At the r²SCAN level, RbTa3O6(SeO3)2 (P-3m1) shows a unit cell volume of 274.0 Å³ and a number of formula units Z of 1.

At the PET-OMat-S (machine-learned potential) level, inverse perovskite Ti3InN shows a unit cell volume (Z = 1) of 74.31 Å³ and a volume per atom of 14.86 Å³.

According to LDA, TiSnO4 (I-4m2) has a unit cell volume of 148.8 Å³ and a number of atoms in the cell of 12.

According to r2SCANh, ScGa7Nb8O32 (Cm, #8) has a unit cell volume of 1199 Å³, a number of atoms in the cell of 96 and a volume per atom of 12.49 Å³.